DFT results

| crystal | space group | case | method | κ_ph ∥ a [W m⁻¹ K⁻¹] | κ_L along b [W m⁻¹ K⁻¹] | lattice thermal conductivity along the c axis [W m⁻¹ K⁻¹] |
|---|---|---|---|---|---|---|
| CuGaAlO4 | No. 91 | for T = 600 K | r2SCAN | 7.6 | 7.6 | 6.0 |